Compound & Space group & System & Method & Remark & Result \\
\hline
HfTiPd4 & C2/m & - & r²SCAN & - & plasma energy ħω_p 4.38 eV; RMS Fermi velocity 4.91 ×10⁵ m/s; ρ_0λ product 13.7 ×10⁻¹⁶ Ω m²; lowest plasma frequency ω_p 3.78 eV; maximum Drude plasma frequency 4.90 eV; product of bulk resistivity and mean free path (ρ_0λ) along the optimal axis 10.5 ×10⁻¹⁶ Ω m² \\
Li3YSb2 & P-3m1, No. 164 & (01-13)-oriented surface & r2SCAN+rVV10 & - & surface energy γ 0.8 J/m2 \\
K5BaH7 & Cmcm, No. 63 & - & r²SCAN & - & ⟨q_Bader⟩(K) 0.78 e; ⟨q_Bader⟩(Ba) 1.45 e; ⟨q_Bader⟩(H) -0.77 e \\
InGaAl3Sb5 & Imm2 & - & r²SCAN & - & formation energy from the elements -0.2 eV/atom \\
orthorhombic platinum silicide & - & dilute In solute & r²SCAN & it replaces Si; with a chemical potential of -0.44 eV for the replaced atom & ΔH_sol (elemental solute reference) -0.23 eV \\
Cu2ZnGaTe4 & I-4 & - & SevenNet-l3i5 (machine-learned potential) & without LO-TO splitting & ω_max(Γ) 193 cm^-1 \\
BiIn2GaS6 & C2/c, No. 15 & - & r2SCAN+rVV10 & - & EFG V_zz (Bi) 11.1 ×10²¹ V/m²; η of the EFG at Bi 0.69; Bi quadrupolar coupling magnitude 113 MHz; Bi NQR frequency ν_NQR (highest line) 18.1 MHz; EFG V_zz (In) -11.0 ×10²¹ V/m²; η of the EFG at In 0.56 \\
Sm2CrNiSi4 & Pmmn, No. 59 & (013)-oriented surface & r²SCAN & - & work function 4.4 eV \\